| crystal | space group | functional | result |
|---|---|---|---|
| CoNiGa2 | P4/mmm | DFT-r2SCAN | cell volume V 47.32 Å³; number of formula units Z 1; volume per atom 11.83 Å³ |
| Ti2WB6 | R-3m | DFT-PBEsol | unit cell volume (hexagonal axes, Z = 3) 226.9 Å³ |